With r2SCAN+rVV10, we obtain for NaGdBr4 (P-1) a Nv at 300 K of 7.2e+19 per cm³, an energy separation to the next valence band of the same spin of 0.00 eV and an absolute energy difference between the majority- and minority-spin VBMs of 0.05 eV.
With r2SCAN+U, we obtain for MgCrVO4 (Imma) a Nv at 300 K of 1.2e+20 per cm³, an energy separation to the next valence band of the same spin of 0.02 eV and an absolute energy difference between the majority- and minority-spin VBMs of 0.72 eV.
Calculations on K3Ni2PaO6 (C2/m) with r2SCAN+U yield a Nv at 300 K of 1.8e+20 per cm³, an energy separation to the next valence band of the same spin of 0.03 eV and an absolute energy difference between the majority- and minority-spin VBMs of 0.29 eV.
Calculations on K2FePu3O12 (C2/m) with r²SCAN yield a Nv at 300 K of 2.9e+20 per cm³, an energy separation to the next valence band of the same spin of 0.09 eV and an absolute energy difference between the majority- and minority-spin VBMs of 0.74 eV.